Simulation summary

Nb₃C₂ (#127), in the unit cell of Nb₃B₂
functional: GGA-PBEsol
lowest optical-branch frequency at the BZ center (negative for an imaginary mode): 69.32 cm^-1

cubic ScPd₃(100)/tetragonal lanthanum copper oxyselenide (102)
functional: r2SCAN+rVV10
remark: this method failed a lab check: work of separation
ideal work of separation: 1.68 J/m^2